First-principles data

r2SCAN+rVV10 run on Na4BiH (#12) finished: energy above hull = 64 meV/atom, cohesive energy = 1.94 eV/atom, density = 3.34 g/cm³, formation energy with spin-orbit coupling = -0.357 eV/atom
r2SCAN+rVV10 run on AgBIF4 (#12) finished: energy above hull = 38 meV/atom, cohesive energy = 4.21 eV/atom, density = 4.70 g/cm³, formation energy with spin-orbit coupling = -2.137 eV/atom
r²SCAN run on CdAl2Se2S2 (#5) finished: energy above hull = 4 meV/atom, cohesive energy = 3.81 eV/atom, density = 3.78 g/cm³
r2SCAN+rVV10 run on CsRb2IrBr6 (#59) finished: energy above hull = 69 meV/atom, cohesive energy = 3.21 eV/atom, density = 4.16 g/cm³, formation energy with spin-orbit coupling = -1.312 eV/atom